Computed values

monoclinic KCeSiS4 (P21, #4) was studied in r2SCAN+rVV10 and HSE06, where its centre of the most intense infrared absorption band equals 560 cm-1, its intensity of the strongest infrared line equals 531 km/mol, its total IR intensity equals 2395 km/mol and its highest LO frequency of the IR-active modes equals 593 cm-1.